DFT results

| compound | symmetry | functional | ratio of the lowest phonon gap's upper edge to its lower (1 if there is no gap) by r2SCAN | zero-point energy by r2SCAN [meV per atom] | vibrational entropy at 298 K by r2SCAN [J/(mol K)] |
|---|---|---|---|---|---|
| Pd-Ga-Sn compound Pd2GaSn | P63/mmc, No. 194 | r²SCAN, harmonic | 1.11 | 23.0 | 161.2 |
| yttrium platinum beryllium carbide (YPt2Be2C) | I4/mmm, No. 139 | r²SCAN, harmonic | 1.13 | 58.8 | 157.8 |